DFT results

AgBiGeTe3 (space group Imm2) by r2SCAN+rVV10 -> principal EFG component Vzz at the Ge site 1.36 ×10²¹ V/m², asymmetry parameter of the electric field gradient at Ge 0.01, magnitude of the Ge quadrupole coupling constant 6.44 MHz, position of the highest-frequency peak in the germanium NQR spectrum 1.07 MHz
Ra2CeOsO6 (space group Fm-3m) by r2SCAN meta-GGA -> principal EFG component Vzz at the Ra site -3.49 ×10²¹ V/m², asymmetry parameter of the electric field gradient at Ra 0.40, principal EFG component Vzz at the O site 5.06 ×10²¹ V/m², asymmetry parameter of the electric field gradient at O 0.32, magnitude of the O quadrupole coupling constant 3.13 MHz, position of the highest-frequency peak in the oxygen NQR spectrum 0.923 MHz
FrNb(AsO4)2 (space group C2/m) by r2SCAN meta-GGA -> principal EFG component Vzz at the Fr site 9.90 ×10²¹ V/m², asymmetry parameter of the electric field gradient at Fr 0.75, principal EFG component Vzz at the Nb site 3.19 ×10²¹ V/m², asymmetry parameter of the electric field gradient at Nb 0.51, magnitude of the Nb quadrupole coupling constant 24.7 MHz, position of the highest-frequency peak in the niobium NQR spectrum 4.03 MHz
Pt₂Bi₃ (space group R3̄c, rhombohedral) by r2SCAN+rVV10 -> principal EFG component Vzz at the Bi site 25.0 ×10²¹ V/m², asymmetry parameter of the electric field gradient at Bi 0.69, magnitude of the Bi quadrupole coupling constant 255 MHz, position of the highest-frequency peak in the bismuth NQR spectrum 40.8 MHz
CeSI (space group Pbca) by r2SCAN+rVV10 -> principal EFG component Vzz at the S site -1.16 ×10²¹ V/m², asymmetry parameter of the electric field gradient at S 0.98, magnitude of the S quadrupole coupling constant 1.95 MHz, position of the highest-frequency peak in the sulfur NQR spectrum 1.12 MHz, principal EFG component Vzz at the I site -14.3 ×10²¹ V/m², asymmetry parameter of the electric field gradient at I 0.84
Pr₃RuCl₃ (space group Pnma, orthorhombic) by r2SCAN+rVV10 -> principal EFG component Vzz at the Ru site -20.3 ×10²¹ V/m², asymmetry parameter of the electric field gradient at Ru 0.10, magnitude of the Ru quadrupole coupling constant 226 MHz, position of the highest-frequency peak in the ruthenium NQR spectrum 67.7 MHz
beta-SrSi₂ by r2SCAN meta-GGA -> principal EFG component Vzz at the Sr site -0.80 ×10²¹ V/m², asymmetry parameter of the electric field gradient at Sr 0.00, magnitude of the Sr quadrupole coupling constant 5.87 MHz, position of the highest-frequency peak in the strontium NQR spectrum 0.978 MHz, principal EFG component Vzz at the Si site 4.13 ×10²¹ V/m², asymmetry parameter of the electric field gradient at Si 0.80
Sc₃Mg₃CuGe₂ (space group P6̄2m, hexagonal) by r2SCAN meta-GGA -> principal EFG component Vzz at the Ge site -3.31 ×10²¹ V/m², asymmetry parameter of the electric field gradient at Ge 0.00, magnitude of the Ge quadrupole coupling constant 15.7 MHz, position of the highest-frequency peak in the germanium NQR spectrum 2.62 MHz
CrPSe2S2 (space group C2/m) by r2SCAN+rVV10 -> principal EFG component Vzz at the S site 17.2 ×10²¹ V/m², asymmetry parameter of the electric field gradient at S 0.46, magnitude of the S quadrupole coupling constant 28.9 MHz, position of the highest-frequency peak in the sulfur NQR spectrum 15.0 MHz
NaTlSrCl6 (space group P-31c) by r2SCAN+rVV10 -> principal EFG component Vzz at the Na site 0.128 ×10²¹ V/m², asymmetry parameter of the electric field gradient at Na 0.00, magnitude of the Na quadrupole coupling constant 0.322 MHz, position of the highest-frequency peak in the sodium NQR spectrum 0.161 MHz, principal EFG component Vzz at the Tl site 0.95 ×10²¹ V/m², asymmetry parameter of the electric field gradient at Tl 0.00
CsK2AlF6 (space group P21/c) by r2SCAN meta-GGA -> principal EFG component Vzz at the Cs site -12.6 ×10²¹ V/m², asymmetry parameter of the electric field gradient at Cs 0.94, magnitude of the Cs quadrupole coupling constant 1.04 MHz, position of the highest-frequency peak in the cesium NQR spectrum 0.202 MHz, principal EFG component Vzz at the K site 2.17 ×10²¹ V/m², asymmetry parameter of the electric field gradient at K 0.68
FeZrF₆ (space group P1̄, triclinic) by r2SCAN+U -> principal EFG component Vzz at the Fe site 19.8 ×10²¹ V/m², asymmetry parameter of the electric field gradient at Fe 0.04, principal EFG component Vzz at the Zr site 2.96 ×10²¹ V/m², asymmetry parameter of the electric field gradient at Zr 0.20, magnitude of the Zr quadrupole coupling constant 12.6 MHz, position of the highest-frequency peak in the zirconium NQR spectrum 3.75 MHz
Sc₄Mg₃Cu (space group P4/mmm, tetragonal) by r2SCAN meta-GGA -> principal EFG component Vzz at the Cu site 0.51 ×10²¹ V/m², asymmetry parameter of the electric field gradient at Cu 0.00, magnitude of the Cu quadrupole coupling constant 2.70 MHz, position of the highest-frequency peak in the copper NQR spectrum 1.35 MHz
Cr₂TeSe₂ (space group Immm, orthorhombic) by r2SCAN meta-GGA -> principal EFG component Vzz at the Cr site 0.36 ×10²¹ V/m², asymmetry parameter of the electric field gradient at Cr 0.80, magnitude of the Cr quadrupole coupling constant 1.32 MHz, position of the highest-frequency peak in the chromium NQR spectrum 0.727 MHz, principal EFG component Vzz at the Te site -14.8 ×10²¹ V/m², asymmetry parameter of the electric field gradient at Te 0.11
Mn2Ru (space group Cmcm) by r2SCAN meta-GGA -> principal EFG component Vzz at the Ru site 1.14 ×10²¹ V/m², asymmetry parameter of the electric field gradient at Ru 0.28, magnitude of the Ru quadrupole coupling constant 12.7 MHz, position of the highest-frequency peak in the ruthenium NQR spectrum 3.76 MHz
Hf2TiAl3 (space group P63/mmc) by r2SCAN meta-GGA -> principal EFG component Vzz at the Hf site 9.56 ×10²¹ V/m², asymmetry parameter of the electric field gradient at Hf 0.00, magnitude of the Hf quadrupole coupling constant 779 MHz, position of the highest-frequency peak in the hafnium NQR spectrum 167 MHz, principal EFG component Vzz at the Ti site 3.48 ×10²¹ V/m², asymmetry parameter of the electric field gradient at Ti 0.00
Mn₂Ni₉Ir (space group P4/mmm, tetragonal) by r2SCAN meta-GGA -> principal EFG component Vzz at the Mn site 0.08 ×10²¹ V/m², asymmetry parameter of the electric field gradient at Mn 0.00, magnitude of the Mn quadrupole coupling constant 0.628 MHz, position of the highest-frequency peak in the manganese NQR spectrum 0.188 MHz
Y₂NiGa (space group P4/mmm, tetragonal) by r2SCAN meta-GGA -> principal EFG component Vzz at the Y site -0.22 ×10²¹ V/m², asymmetry parameter of the electric field gradient at Y 0.00, principal EFG component Vzz at the Ni site 0.30 ×10²¹ V/m², asymmetry parameter of the electric field gradient at Ni 0.00, magnitude of the Ni quadrupole coupling constant 1.18 MHz, position of the highest-frequency peak in the nickel NQR spectrum 0.590 MHz
RbZnAlAs₂ (space group Cmme, orthorhombic) by r2SCAN+rVV10 -> principal EFG component Vzz at the As site 4.50 ×10²¹ V/m², asymmetry parameter of the electric field gradient at As 0.16, magnitude of the As quadrupole coupling constant 33.8 MHz, position of the highest-frequency peak in the arsenic NQR spectrum 17.0 MHz
Mn₂NiPtSb₂ (space group R3m, rhombohedral) by r2SCAN meta-GGA -> principal EFG component Vzz at the Ni site -0.31 ×10²¹ V/m², asymmetry parameter of the electric field gradient at Ni 0.00, magnitude of the Ni quadrupole coupling constant 1.20 MHz, position of the highest-frequency peak in the nickel NQR spectrum 0.599 MHz
Hf2RuPdSb2 (space group I-42d) by r2SCAN meta-GGA -> principal EFG component Vzz at the Hf site -8.92 ×10²¹ V/m², asymmetry parameter of the electric field gradient at Hf 0.90, magnitude of the Hf quadrupole coupling constant 727 MHz, position of the highest-frequency peak in the hafnium NQR spectrum 142 MHz, principal EFG component Vzz at the Ru site 0.43 ×10²¹ V/m², asymmetry parameter of the electric field gradient at Ru 0.00
Hf₃Mo₃AsP₂ (space group P6̄2m, hexagonal) by r2SCAN meta-GGA -> principal EFG component Vzz at the Hf site 13.7 ×10²¹ V/m², asymmetry parameter of the electric field gradient at Hf 0.91, magnitude of the Hf quadrupole coupling constant 1115 MHz, position of the highest-frequency peak in the hafnium NQR spectrum 218 MHz, principal EFG component Vzz at the Mo site 4.42 ×10²¹ V/m², asymmetry parameter of the electric field gradient at Mo 0.61
LaAl2CmO6 (space group Imm2) by r2SCAN meta-GGA -> principal EFG component Vzz at the La site -6.28 ×10²¹ V/m², asymmetry parameter of the electric field gradient at La 0.71, magnitude of the La quadrupole coupling constant 31.3 MHz, position of the highest-frequency peak in the lanthanum NQR spectrum 6.35 MHz, principal EFG component Vzz at the Al site -0.102 ×10²¹ V/m², asymmetry parameter of the electric field gradient at Al 0.45
Y3NiGa2Al3 (space group P-62m) by r2SCAN meta-GGA -> principal EFG component Vzz at the Y site -4.29 ×10²¹ V/m², asymmetry parameter of the electric field gradient at Y 0.09, principal EFG component Vzz at the Ni site 2.39 ×10²¹ V/m², asymmetry parameter of the electric field gradient at Ni 0.00, magnitude of the Ni quadrupole coupling constant 9.37 MHz, position of the highest-frequency peak in the nickel NQR spectrum 4.69 MHz
C₁₄H₁₈BrClN₂ (space group P1̄, triclinic) by r2SCAN+rVV10 -> principal EFG component Vzz at the Br site 71.8 ×10²¹ V/m², asymmetry parameter of the electric field gradient at Br 0.07, magnitude of the Br quadrupole coupling constant 536 MHz, position of the highest-frequency peak in the bromine NQR spectrum 268 MHz, principal EFG component Vzz at the Cl site -2.40 ×10²¹ V/m², asymmetry parameter of the electric field gradient at Cl 0.46
CrGeSbO₆ (space group P4₂nm, tetragonal) by r2SCAN+U -> principal EFG component Vzz at the Cr site 1.28 ×10²¹ V/m², asymmetry parameter of the electric field gradient at Cr 0.20, magnitude of the Cr quadrupole coupling constant 4.65 MHz, position of the highest-frequency peak in the chromium NQR spectrum 2.34 MHz, principal EFG component Vzz at the Ge site -2.63 ×10²¹ V/m², asymmetry parameter of the electric field gradient at Ge 0.19
YCoBC (space group P4/nmm) by r2SCAN meta-GGA -> principal EFG component Vzz at the B site -1.63 ×10²¹ V/m², asymmetry parameter of the electric field gradient at B 0.00, magnitude of the B quadrupole coupling constant 1.60 MHz, position of the highest-frequency peak in the boron NQR spectrum 0.801 MHz, principal EFG component Vzz at the C site -1.78 ×10²¹ V/m², asymmetry parameter of the electric field gradient at C 0.00
Sc4FeCo (space group P4/mmm) by r2SCAN meta-GGA -> principal EFG component Vzz at the Fe site 1.95 ×10²¹ V/m², asymmetry parameter of the electric field gradient at Fe 0.00, principal EFG component Vzz at the Co site 0.41 ×10²¹ V/m², asymmetry parameter of the electric field gradient at Co 0.00, magnitude of the Co quadrupole coupling constant 4.19 MHz, position of the highest-frequency peak in the cobalt NQR spectrum 0.898 MHz
Y₆Pt₁₃Al₄ (space group Im3̄m, cubic) by r2SCAN meta-GGA -> principal EFG component Vzz at the Y site 4.71 ×10²¹ V/m², asymmetry parameter of the electric field gradient at Y 0.00, principal EFG component Vzz at the Al site 4.66 ×10²¹ V/m², asymmetry parameter of the electric field gradient at Al 0.00, magnitude of the Al quadrupole coupling constant 16.5 MHz, position of the highest-frequency peak in the aluminum NQR spectrum 4.96 MHz
BaRh₂Sn (space group P6₃/mmc, hexagonal) by r2SCAN meta-GGA -> principal EFG component Vzz at the Ba site -17.5 ×10²¹ V/m², asymmetry parameter of the electric field gradient at Ba 0.00, magnitude of the Ba quadrupole coupling constant 99.9 MHz, position of the highest-frequency peak in the barium NQR spectrum 49.9 MHz, principal EFG component Vzz at the Rh site 5.32 ×10²¹ V/m², asymmetry parameter of the electric field gradient at Rh 0.00
Mn₂Pd₉Au (space group P4/mmm, tetragonal) by r2SCAN meta-GGA -> principal EFG component Vzz at the Mn site -0.30 ×10²¹ V/m², asymmetry parameter of the electric field gradient at Mn 0.00, magnitude of the Mn quadrupole coupling constant 2.36 MHz, position of the highest-frequency peak in the manganese NQR spectrum 0.708 MHz
LaAg₄Ga₈ (space group I4/mmm, tetragonal) by r2SCAN meta-GGA -> principal EFG component Vzz at the La site 1.72 ×10²¹ V/m², asymmetry parameter of the electric field gradient at La 0.00, magnitude of the La quadrupole coupling constant 8.55 MHz, position of the highest-frequency peak in the lanthanum NQR spectrum 1.83 MHz, principal EFG component Vzz at the Ag site 1.18 ×10²¹ V/m², asymmetry parameter of the electric field gradient at Ag 0.74